Simulation summary

Crystal, Symmetry, Theory, CIELAB lightness L*, CIELAB a*, CIE b*, CIELAB chroma C*
MgHfNi2, Fm-3m, r²SCAN, 69, -1, -1, 1